[LAK] Ba2Bi2GaIn (Pm) (remark: doubtful: it includes the strain energy of another functional's geometry): formation energy referenced to the P3m1 phases of BaGaBi and BaInBi = 7.314 meV/atom